DFT-r2SCAN gives monoclinic CuV₂O₆ in C2/c an elastic stiffness constant C44 of 24.0 GPa, an elastic stiffness constant C55 of 26.7 GPa, an elastic stiffness constant C66 of 50.3 GPa, an elastic stiffness constant C15 of -17.2 GPa, an elastic stiffness constant C25 of -9.0 GPa and an elastic stiffness constant C35 of -11.1 GPa.
DFT-r2SCAN gives cubic ScCu₄Cd in F4̄3m a lowest q = 0 optical phonon frequency ν_opt (minus sign if imaginary) of 115.0 cm^-1.
r²SCAN+rVV10 predicts that the PbS(100)/BeO(101̄0) interface has a work of interfacial separation of 0.868 J m⁻², a shortest interfacial contact distance of 2.40 Å and an interface dipole of -0.385 eV.
DFT-HSE06 gives tetragonal AlPt₅P in P4/mmm (remark: without LO-TO splitting) an ω_max(Γ) of 359 cm^-1.
DFT-r2SCAN gives monoclinic TaPd₂Au₆ in C2/m an ε1 at 633 nm of 8.4 and an imaginary part of the dielectric function at 633 nm of 25.
LAK predicts that tetragonal ZrTi₇Au₂Ag₂ in I4mm (+0.75% biaxial strain parallel to (001)) has a theoretical band gap of 0.00 eV.
r²SCAN+rVV10 gives ScGeTe3 in P21/m a Drude plasma frequency of 2.28 eV, a Fermi velocity vF (rms) of 4.05 ×10⁵ m/s, a ρ·λ of 41.2 ×10⁻¹⁶ Ω m², a lowest free-carrier plasma energy of 1.05 eV, a maximum Drude plasma frequency of 3.41 eV and an electrical resistivity times electron mean free path (ρ·λ) for transport along the best axis of 19.4 ×10⁻¹⁶ Ω m².
DFT-r2SCAN predicts that a neutral vacancy on the tantalum sublattice in monoclinic CsTaI₆ in C2/c (cell size N_atoms = 32) (remark: doubtful: the cell, or its vacuum, may be too small for this result) has a theoretical max. energy gap near EF of 0.532 eV.